At the DFT (r2SCAN) level, CaZn$_2$TeO$_6$ in R3 shows a unit cell volume (hexagonal axes, Z = 3) of 353.1 Å³. According to hybrid DFT (HSE06), LiPO3 in Ibam has a unit cell volume (40 atoms) of 483.6 Å³. At the DFT (r2SCAN) level, beta-Li2SO4 in P21/c shows a unit cell volume (28 atoms) of 326.6 Å³. At the r²SCAN+rVV10 level, TlCaPO$_4$·6H$_2$O in Pmn2$_1$ shows a unit cell volume (50 atoms) of 500.5 Å³. At the DFT (r2SCAN) level, La4Pt3Au5 in Pm shows a unit cell volume of 275.4 Å³ and a number of atoms in the cell of 12. According to DFT (PBEsol), Pb$_2$ZrTaO$_6$ in P4/mmm has a unit cell volume (10 atoms) of 137.2 Å³. At the HSE06+D3 level, Au3InGa2Se6 in I-4 shows a unit cell volume (48 atoms) of 1176 Å³ and a volume per atom of 24.51 Å³. According to MACE-MPA-0 (machine-learned potential), RbMgAs$_3$O$_6$ in R3 has a unit cell volume (hexagonal axes, Z = 3) of 671.6 Å³. According to DFT (r2SCAN), TiNi$_{27}$Si$_{26}$ in Pm-3m has a unit cell volume (Z = 1) of 596.7 Å³. According to r²SCANh, ordered Mg$_2$Sn$_{0.0625}$Si$_{0.9375}$ in Im-3m has a unit cell volume (96 atoms) of 2057 Å³. At the DFT (LDA) level, InGa$_4$N$_3$As$_2$ in R3m shows a unit cell volume (hexagonal axes) of 484.2 Å³ and a number of formula units Z of 3. According to PET-OMAD-S (machine-learned potential), CsBiSeS in Cm has a unit cell volume of 753.2 Å³ and a number of atoms in the cell of 24. At the MACE-MPA-0 (machine-learned potential) level, NGO in Pm-3m shows a unit cell volume of 58.51 Å³ and a number of atoms in the cell of 5. At the DFT (PBE) level, La$_2$YAl$_3$O$_9$ in Cmmm shows a unit cell volume (Z = 2) of 322.7 Å³. According to DFT (r2SCAN), PbSrTi$_2$O$_6$ in P4/mmm has a unit cell volume (Z = 1) of 121.1 Å³. According to DFT (r2SCAN), Y$_8$NbPd$_7$Bi$_8$ in F-43m has a unit cell volume of 2451 Å³, a number of atoms in the cell of 96 and a volume per atom of 25.53 Å³. According to DFT (PBEsol), NbMnB$_4$ in Pmmm has a unit cell volume of 50.20 Å³ and a number of formula units Z of 1. At the DFT (r2SCAN) level, Sc$_3$PdAl$_3$Si$_2$ in P-62m shows a unit cell volume (Z = 1) of 153.6 Å³. According to DFT (PBEsol), Hf$_2$Pt$_2$Co$_2$ZnGa in P-4m2 has a unit cell volume of 118.9 Å³ and a number of atoms in the cell of 8. According to DFT (r2SCAN), Sr$_6$PtAu$_2$ in P2$_1$/c has a unit cell volume (18 atoms) of 681.1 Å³. At the DFT (LDA) level, PdSi$_2$ in Fm-3m shows a unit cell volume (12 atoms) of 188.1 Å³. At the HISS level, Sc$_4$P$_3$N in Pm-3m shows a unit cell volume (Z = 1) of 135.6 Å³. According to r²SCAN+rVV10, MnHfI$_6$ in P-31c has a unit cell volume (Z = 2) of 596.5 Å³ and a volume per atom of 37.28 Å³. At the DFT (LDA) level, rock-salt CaSe in Fm-3m shows a unit cell volume of 196.8 Å³, a number of atoms in the cell of 8 and a volume per atom of 24.60 Å³. At the DFT (r2SCAN) level, Lu2Pd3Ga in P-3m1 shows a unit cell volume of 108.9 Å³, a number of formula units Z of 1 and a volume per atom of 18.15 Å³. At the MACE-MPA-0 (machine-learned potential) level, ZrIrCuAl in F-43m shows a unit cell volume of 253.1 Å³, a number of formula units Z of 4 and a volume per atom of 15.82 Å³. At the r²SCAN+rVV10 level, HgGa2Te4 in P212121 shows a unit cell volume (Z = 4) of 894.3 Å³ and a volume per atom of 31.94 Å³. According to DFT (PBEsol), RhPd$_6$Pt$_2$ in Immm has a unit cell volume of 261.4 Å³ and a number of formula units Z of 2. According to DFT (r2SCAN), BaSrV4Mo2O16 in C2/m has a unit cell volume of 744.1 Å³ and a number of atoms in the cell of 48. At the DFT (PBEsol) level, PZO in Amm2 shows a unit cell volume (Z = 2) of 144.8 Å³. At the PET-OMat-S (machine-learned potential) level, SnGe6SeTe6 in Cm shows a unit cell volume (Z = 2) of 798.3 Å³. According to PET-MAD-S 1.6 (machine-learned potential), Hf$_3$Zn$_2$ in P4/mmm has a unit cell volume of 186.2 Å³ and a number of atoms in the cell of 10.